Q: What does r2SCAN+U give for a random substitutional alloy of CaVScO4 (P2_1/c)?
A: The energy of formation is -3.3 eV/atom.

Q: What does DFT-LDA give for PtNiCu6 (P4/mmm)?
A: The density of states within about 0.2 eV of the Fermi level is 0.514 states/eV per atom.

Q: What does HSE06 + SOC give for p-type transport in AuN2Te (P-1)?
A: The Seebeck coefficient at 600 K (doping 1e+18 per cm³) is 595 μV/K, the Seebeck coefficient at 600 K (doping 1e+19 per cm³) is 397 μV/K, the Seebeck coefficient at 600 K (doping 1e+20 per cm³) is 200 μV/K and the Seebeck coefficient at 600 K (doping 1e+21 per cm³) is 43 μV/K.

Q: What does r2SCAN meta-GGA give for FeCo4Ni8 (C2/m)?
A: The shear modulus is 91.7 GPa, the Young's modulus is 241 GPa, the Poisson ratio is 0.31, the density is 9.11 g/cm³, the hydrostatic bulk modulus is 215 GPa and the universal anisotropy index is 2.6.

Q: What does HSE06 hybrid DFT give for LaAg2F6 (C2/m)?
A: The sizes of the largest moments within atomic spheres (Ag) is 0.34 μB.

Q: What does r2SCAN+rVV10 give for glassy Se-As-Te (22 at.% As and 17 at.% Te, balance Se) (remark: a learned potential made the glass)?
A: The harmonic heat capacity (100 K) is 0.214 J/(g K), the harmonic heat capacity (150 K) is 0.248 J/(g K), the harmonic heat capacity (200 K) is 0.264 J/(g K), the harmonic heat capacity (250 K) is 0.272 J/(g K), the harmonic heat capacity (300 K) is 0.277 J/(g K) and the harmonic heat capacity (400 K) is 0.282 J/(g K).

Task: estimate the r2SCAN meta-GGA result for Y3Pd2Ge3 (Cmcm).
Answer: nearest neighbours (Pd–Ge) 2.52 Å and nearest neighbours (Y–Ge) 3.03 Å

Q: What does r2SCAN meta-GGA give for Ca5YAg6 (Cmmm)?
A: The electrons per atom (filled shells, Y 4d) is 2.4, the band centre from the Fermi level (filled shells, Y 4d) is -1.63 eV, the electrons per atom (filled shells, Ag 4d) is 9.9 and the band centre from the Fermi level (filled shells, Ag 4d) is -5.05 eV.

Q: What does r2SCAN meta-GGA give for BaNiCuGe (R3m)?
A: The quadrupole coupling size (Ni) is 11.0 MHz, the highest NQR line (Ni) is 5.50 MHz, the field gradient Vzz (Cu) is 7.14 ×10²¹ V/m², the field gradient's asymmetry (Cu) is 0.00, the quadrupole coupling size (Cu) is 38.0 MHz and the highest NQR line (Cu) is 19.0 MHz.

When unstrained ScPdSn (Fe2P type, P-62m) is measured, a = 7.471, c = 3.62 Å.
Task: estimate the r2SCAN meta-GGA result for ScPdSn (P-62m) (+2% uniaxial strain along [0001]).
Answer: lattice constant a 7.463 Å, lattice constant c 3.660 Å, density 7.620 g/cm³, mean distance to the nearest neighbour 2.804 Å, shortest distance from Pd to its first shell of neighbours 2.736 Å and longest distance from Pd to its first shell of neighbours 2.941 Å

Q: What does r2SCAN+rVV10 give for SrSmCuTe3 (Cmcm)?
A: The mean Bader basin volume (Sr) is 20.6 Å³, the mean Bader basin volume (Sm) is 19.3 Å³, the mean Bader basin volume (Cu) is 16.4 Å³ and the mean Bader basin volume (Te) is 41.4 Å³.

Task: estimate the r2SCAN meta-GGA result for Zr2V4Co3C3 (C2/c).
Answer: largest spin moment within a sphere 1.71 μB and best other order less best altermagnet -4.8 meV per magnetic atom

Q: What does r2SCAN meta-GGA give for La2PtGa3 (Fmmm)?
A: The states at Fermi level with spin-orbit coupling is 0.79 per eV per atom.

Task: estimate the r2SCAN meta-GGA result for a Pd6SnSi2(11-21) slab (P-6).
Answer: adsorption energy of whole CO2 in r2SCAN -0.12 eV

Task: estimate the HSE06 hybrid DFT result for Al4InP2Sb3 (Imm2).
Answer: volume 26 Å³/atom

Task: estimate the r2SCAN meta-GGA result for BaScBSe4 (P21/m).
Answer: electrons per atom (filled shells, Ba 5p) 6.0, band centre from the valence band top (filled shells, Ba 5p) -13.44 eV, electrons per atom (filled shells, Sc 3d) 1.6, electrons per atom (filled shells, B 2p) 2.3, electrons per atom (filled shells, Se 4p) 4.7 and band centre from the valence band top (filled shells, Se 4p) -2.77 eV

Task: estimate the r2SCAN+rVV10 shifted to the HSE06 gap result for Fr2LiEuCl6 (Fm-3m).
Answer: direct absorption at 589 nm 0.00 per μm and efficiency of an ideal solar cell 0.5 μm thick by direct absorption 14.1 %

Task: estimate the HSE06 hybrid DFT result for Ti2NbGe2Si4 (C222).
Answer: volume 15 Å³/atom

Q: What does r2SCAN+rVV10 give for 189Os Mössbauer spectroscopy of SrY6OsBr12 (R-3)?
A: The isomer shift against a source of ¹⁸⁹Ir (Os) is -3.03 mm/s.

Q: What does r2SCAN meta-GGA give for TlPdTeO6 (P-31c)?
A: The reflectance (450 nm) is 26 %, the reflectance (550 nm) is 17 %, the reflectance (633 nm) is 19 % and the reflectance (650 nm) is 17 %.

Q: What does r2SCAN meta-GGA give for La2PtCu3Ge4 (P-4m2)?
A: The mean Bader charge (La) is 1.57 e, the mean Bader charge (Pt) is -1.10 e, the mean Bader charge (Cu) is -0.24 e and the mean Bader charge (Ge) is -0.33 e.

Task: estimate the rev-vdW-DF2 result for Zr2TeSeS2 (Pm) (superlattice with a 1 + 1 repeat).
Answer: energy of formation -1.4 eV/atom

Q: What does r2SCAN meta-GGA give for ZrIrPtZn (I-4m2)?
A: The mean interband ε2 from 800 to 2500 nm is 14.

Q: What does HSE06 hybrid DFT give for the point defect Cr_Ti in potassium metatitanate (Cmcm) (remark: further charges may be stable)?
A: The transition level above valence band (+2/+1) is 0.01 eV, the transition level below conduction band (+2/+1) is 5.18 eV, the transition level above valence band (+1/0) is 2.22 eV, the transition level below conduction band (+1/0) is 2.97 eV, the transition level above valence band (0/-1) is 3.76 eV and the transition level below conduction band (0/-1) is 1.43 eV.